Crystal & Space group & Theory & Number of interstitial electrons per formula unit \\
\hline
Er5Au2Sb & I4/mcm & r2SCAN meta-GGA & 0.13 \\